Mg₂CdZnTe₂Se₂ (Pmm2); PBEsol+U; mixing enthalpy with respect to Pmm2 Mg₂CdZnTe₄ and Pmm2 Mg₂CdZnSe₄ 19.21 meV/atom